{"formula": "Cr2O5P", "sg": "C2/c", "case": "transition: Néel", "xc": "HSE06 fit to orders, Monte Carlo", "Néel temperature from HSE06 energy mapping [K]": 140}
{"formula": "VHfO3", "sg": "R3c", "case": "transition: Néel", "xc": "HSE06 fit to orders, Monte Carlo", "Néel temperature from HSE06 energy mapping [K]": 86}